Simulation summary

When Li7 Nb1 O6 (space group R3) is calculated with DFT (r2SCAN), the average self-force constant of Li is 88 N/m, the average self-force constant of Nb is 493 N/m and the average self-force constant of O is 188 N/m.
We ran r2SCAN+rVV10 shifted to the HSE06 gap on MgIn$_2$Se$_4$ (magnesium indium selenide) (space group P$\bar{4}$2m) and found that its calculated optical absorption onset relative to E$_g$ is 0.05 eV, its photon energy at which the direct absorption coefficient reaches 10 μm⁻¹ is 3.17 eV, its α$_{direct}$ at λ = 589 nm is 0.95 per μm and its ideal solar conversion efficiency of a 0.5 micron thick PV cell without phonon-assisted absorption is 19.5 %.
We ran r2SCAN with HSE06 band edges on K on Ba's site in Ba2Si5N8 (space group Pmn21) (site 2a at 0 0.14 0.37) (remark: further charges may be stable) and found that its zero-phonon line (ZPL) for electron capture at q = 0 is 3.25 eV, its Franck–Condon shift for electron capture at charge 0 is 0.85 eV, its mean phonon energy E$_{ph}$ for capture of an electron by the 0 charge state is 74 meV, its lower bound on the Huang–Rhys factor S for electron capture in charge state 0 is 11.4, its classical electron capture barrier for charge state 0 is 1.71 eV and its PL band maximum ħω_max for radiative capture of a CBM electron in charge state 0 is 2.40 eV.
We ran PET-MAD-S 1.6 (machine-learned potential) on Ca4 S5 Zn1 (space group R$\bar{3}$m) and found that its wavenumber of the lowest-lying optical phonon at the Brillouin zone centre (negative if imaginary) is 32.46 cm-1.
We ran DFT (r2SCAN) on BiMgGa2O6 (space group C2/c) and found that its formation energy relative to the convex hull is 118 meV/atom, its crystal binding energy relative to isolated atoms is 4.56 eV/atom, its density is 6.23 g/cm3 and its formation energy with SOC is -1.840 eV/atom.
We ran hybrid DFT (HSE06) on the (001) surface of Pd8AuIn2 (space group Immm) (12.0 Å film) and found that its electron work function is 4.69 eV.
When Ba1 Cl8 Fe2 (space group C2/c) is calculated with r2SCAN+U+rVV10, the formation energy per atom is -1.53 eV/atom.
When B2 TiCo (strained +4.5% in shear between [001] and [110]) is calculated with r2SCAN+rVV10, the N(E) within ~0.2 eV of E$_F$ is 0.603 states/eV per atom, the average Fermi velocity is 4.187 10⁵ m/s, the spin polarization P close to the Fermi level is 66.13 %, the largest on-site spin moment is 1.361 μB, the E$_{strain}$ is 7.820 meV/atom and the τ is 4.177 GPa.
When Al3Sn2F17 (space group C2/m) is calculated with DFT (r2SCAN), the incompressibility is 104 GPa.
When Ir2 La3 Sn4 (space group C2/m) is calculated with DFT (r2SCAN), the 5s orbital population per Sn atom (occupied states) is 1.4, the centre of gravity of the occupied Sn 5s states with respect to the Fermi energy is -7.58 eV, the 5p orbital population per Sn atom (occupied states) is 2.7 and the centre of gravity of the occupied Sn 5p states with respect to the Fermi energy is -2.61 eV.
When D022 niobium trialuminide is calculated with r2SCAN+rVV10, the incompressibility is 138 GPa.
We ran DFT (r2SCAN) on Sr5In9 (space group R-3m) and found that its incompressibility is 38 GPa.
When Na2ZnMn2O6 (space group C2/m) is calculated with r2SCAN+U, the magnetic Curie temperature is 26 K, the mean-field transition temperature T$_{MF}$ is 66 K, the θ$_{CW}$ is 66 K, the spin wave (SW) bandwidth W$_{SW}$ is 22 meV, the spin-wave stiffness is 7.1 meV Å² and the magnetic exchange stiffness (A$_{ex}$) is 0.14 pJ/m.
When Cu1 Ni6 Sc12 (space group Im$\bar{3}$) is calculated with DFT (r2SCAN), the Sc 3d PDOS at E$_F$ (states/eV/Sc atom) is 1.08, the Ni 3d PDOS at E$_F$ (states/eV/Ni atom) is 0.34 and the Cu 3d PDOS at E$_F$ (states/eV/Cu atom) is 0.031.
We ran r2SCAN+rVV10 on Tl2Cd(CO3)2 (space group R-3m) and found that its mean atomic volume is 14.3 Å³ per atom.
We ran r2SCAN+U on Ca1 O12 Ti4 Y3 (space group P1) and found that its N$_v$ at 300 K is 5.2e+20 per cm³, its energy separation to the next valence band of the same spin is 0.02 eV and its absolute energy difference between the majority- and minority-spin VBMs is 0.11 eV.